Calculated properties

Mg3Nb2O8 (Cmce, no. 64), Al dopant on a Mg site, 8e site (0.25, 0.13, 0.25); r²SCAN with HSE06 band edges (remark: further charges may be stable); unpaired electron count at charge +1: 0.00; unpaired electron count at charge 0: 1; unpaired electron count at charge -1: 0.00
Ag2BeSiS4 (I-4), P on Si's site; r²SCAN with HSE06 band edges (remark: further charges may be stable); unpaired electron count at charge +1: 0.00; unpaired electron count at charge -1: 0.00; unpaired electron count at charge -2: 1; unpaired electron count at charge -3: 0.00
Cs3LiTi7O16 (P1, no. 1), Ti monovacancy, position 1a, x/a = 0.2, y/b = 0.1, z/c = 0.62; r²SCAN with HSE06 band edges; unpaired electron count at charge -2: 0.00; unpaired electron count at charge -4: 0.00
β-lutetium pyrosilicate, Zr dopant on a Lu site; r²SCAN with HSE06 band edges; unpaired electron count at charge +1: 0.00; unpaired electron count at charge 0: 1
lithium hexafluorohafnate (P-31m, no. 162), Hf self-interstitial; r²SCAN with HSE06 band edges; unpaired electron count at charge -2: 0.00